With DFT-HSE06, we obtain for LiSc2BiO6 (R3) (R3 ordering, 75% unlike pairs) an energy relative to the R3 order with 100% unlike pairs of -15.33 meV/atom.